compound & symmetry & functional & cell volume (Z = 4) [Å³] \\
\hline
C$_{2}$H$_{6}$Mg & P2$_{1}$/c, no. 14 & rVV10 & 307.7 \\